WMoAl6 (P-1) by PBEsol (remark: another spin order may be lower) → total spin moment per formula unit 0.85 μB